Simulation summary

[r²SCAN] monoclinic CaCu4P2 (P2_1/c): net magnetization = 0.00 Bohr magnetons per atom
[r²SCAN] Rh4Be3Si (I4/mmm): net magnetization = 0.00 Bohr magnetons per atom
[HISS] Ti2Ag (Cmcm): net magnetization = 0.73 Bohr magnetons per atom
[r²SCAN] orthorhombic CaMgP2Pt2 (Pmc2_1): net magnetization = 0.00 Bohr magnetons per atom
[r²SCAN] monoclinic Al2CaEu2Ge4 (C2/m): net magnetization = 1.56 Bohr magnetons per atom
[r2SCAN+rVV10] monoclinic Ac2MgNpS6 (P2_1/c): net magnetization = 0.30 Bohr magnetons per atom
[r²SCAN] hexagonal MoP2V (P-6m2): net magnetization = 0.00 Bohr magnetons per atom
[r²SCAN] orthorhombic B4Mn2Nb (Immm): net magnetization = 0.67 Bohr magnetons per atom
[PBEsol] CrIr3 (Pm-3m), (111) surface, 6.5 Å film (remark: doubtful: the cells may be in different spin or electronic states, so their differences needn't come from the stated change): net magnetization = 0.14 Bohr magnetons per atom
[r²SCAN] mu-Co7Nb6: net magnetization = 0.00 Bohr magnetons per atom
[r2SCANh] In17Al18BP36 (Pm): net magnetization = 0.00 Bohr magnetons per atom
[B3LYP] monoclinic B2BaCuO5 (C2): net magnetization = 0.11 Bohr magnetons per atom
[r2SCAN+rVV10] MgVS2 (R-3m): net magnetization = 0.00 Bohr magnetons per atom
[HSE06] BaAs2O6 (C2/c): net magnetization = 0.00 Bohr magnetons per atom
[r2SCAN+U] triclinic Ca2Cl2CoO10Te4 (P-1): net magnetization = 0.00 Bohr magnetons per atom
[r2SCAN+U] monoclinic Ba2CuO3 (C2/m): net magnetization = 0.00 Bohr magnetons per atom
[r2SCAN+rVV10] NaSn3Se4 (I4/mmm): net magnetization = 0.00 Bohr magnetons per atom
[r²SCAN] monoclinic Cu3Rh (C2/m): net magnetization = 0.00 Bohr magnetons per atom
[r²SCAN] monoclinic CCoFeGe2Y2 (Cm): net magnetization = 0.00 Bohr magnetons per atom
[r²SCAN] PrNiHg (Cmcm) (remark: 4f moments left out): net magnetization = 0.00 Bohr magnetons per atom
[r²SCAN] rhombohedral CaCuF6 (R-3), (0001) biaxial strain, ε = +1.6%: net magnetization = 0.12 Bohr magnetons per atom
[r²SCAN] tetragonal CuF6HgRb2 (I4/mmm): net magnetization = 0.10 Bohr magnetons per atom
[r2SCAN+U+rVV10] monoclinic CoO2 (Cm): net magnetization = 0.00 Bohr magnetons per atom
[r2SCAN+U+rVV10] monoclinic Cl3FMn2 (C2/m): net magnetization = 0.00 Bohr magnetons per atom